| Crystal | Symmetry | Method | Remark | Result |
|---|---|---|---|---|
| HfAuIn | F-43m, #216 | r2SCAN + SOC | The undoped crystal's own electrons and holes change the coefficient by 10 μV/K or more up to 10¹⁹ per cm³ at 600 K and up to 10²⁰ at 900 K, and the second set's often at heavier doping and lower temperature too. Those values, of which some even have their sign reversed, hang on the gap, and on giving electrons and holes the same relaxation time. HSE06 gives these bands a gap of 0.51 eV | ratio of electrical conductivity to relaxation time at room temperature without doping 0.0013 ×10¹⁸ per Ω m s; ratio of electrical conductivity to relaxation time at 600 K without doping 0.20 ×10¹⁸ per Ω m s; ratio of electrical conductivity to relaxation time at 900 K without doping 1.3 ×10¹⁸ per Ω m s |
| Y3Ag3TiS8 | R-3m, #166 | HSE06 + SOC | - | ratio of electrical conductivity to relaxation time at 900 K without doping 0.00071 ×10¹⁸ per Ω m s |
| ordered Na0.5Li1.5Si3 | Pnma, #62 | HSE06 + SOC | - | ratio of electrical conductivity to relaxation time at room temperature without doping 0.00033 ×10¹⁸ per Ω m s; ratio of electrical conductivity to relaxation time at 600 K without doping 0.079 ×10¹⁸ per Ω m s; ratio of electrical conductivity to relaxation time at 900 K without doping 0.60 ×10¹⁸ per Ω m s |
| BaP10 | Cmc2_1, #36 | HSE06 + SOC | - | ratio of electrical conductivity to relaxation time at 900 K without doping 7.4e-05 ×10¹⁸ per Ω m s |
| ZrTi2Ni2Pd2As4 | Pm, #6 | r2SCAN + SOC | The undoped crystal's own electrons and holes change the coefficient by 10 μV/K or more up to 10²⁰ per cm³ at 300 K, up to 10²¹ at 600 K and up to 10²¹ at 900 K, and the second set's often at heavier doping and lower temperature too. Those values, of which some even have their sign reversed, hang on the overlap, and on giving electrons and holes the same relaxation time. r2SCAN can close a real gap. HSE06 gives these bands no gap | ratio of electrical conductivity to relaxation time at room temperature without doping 12 ×10¹⁸ per Ω m s; ratio of electrical conductivity to relaxation time at 600 K without doping 18 ×10¹⁸ per Ω m s; ratio of electrical conductivity to relaxation time at 900 K without doping 23 ×10¹⁸ per Ω m s |
| alpha-TiNI | Pmmn, #59 | r2SCAN + SOC | The undoped crystal's own electrons and holes change the coefficient by 10 μV/K or more up to 10¹⁹ per cm³ at 300 K, up to 10²⁰ at 600 K and up to 10²⁰ at 900 K, and the second set's often at heavier doping and lower temperature too. Those values, of which some even have their sign reversed, hang on the gap, and on giving electrons and holes the same relaxation time. r2SCAN usually makes a gap too narrow. HSE06 gives these bands a gap of 0.47 eV | undoped electrical conductivity over relaxation time along the c axis at room temperature 0.11 ×10¹⁸ per Ω m s; undoped electrical conductivity over relaxation time along the c axis at 600 K 0.30 ×10¹⁸ per Ω m s; undoped electrical conductivity over relaxation time along the c axis at 900 K 0.47 ×10¹⁸ per Ω m s |
| ordered HgGeAs0.5P1.5 | C2, #5 | HSE06 + SOC | - | largest principal value of the undoped σ/τ tensor at room temperature 6.8e-05 ×10¹⁸ per Ω m s; largest principal value of the undoped σ/τ tensor at 600 K 0.023 ×10¹⁸ per Ω m s; largest principal value of the undoped σ/τ tensor at 900 K 0.21 ×10¹⁸ per Ω m s; electrical conductivity divided by relaxation time (undoped, second-best conducting axis, 300 K) 4.3e-05 ×10¹⁸ per Ω m s; electrical conductivity divided by relaxation time (undoped, second-best conducting axis, 600 K) 0.017 ×10¹⁸ per Ω m s; electrical conductivity divided by relaxation time (undoped, second-best conducting axis, 900 K) 0.17 ×10¹⁸ per Ω m s |
| TaIrSi | Pnma, #62 | r2SCAN + SOC | The undoped crystal's own electrons and holes change the coefficient by 10 μV/K or more up to 10²¹ per cm³ at 300 K, up to 10²¹ at 600 K and up to 10²¹ at 900 K, and the second set's often at heavier doping and lower temperature too. Those values, of which some even have their sign reversed, hang on the overlap, and on giving electrons and holes the same relaxation time. HSE06 gives these bands no gap | ratio of electrical conductivity to relaxation time at room temperature without doping 59 ×10¹⁸ per Ω m s; ratio of electrical conductivity to relaxation time at 600 K without doping 60 ×10¹⁸ per Ω m s; ratio of electrical conductivity to relaxation time at 900 K without doping 61 ×10¹⁸ per Ω m s |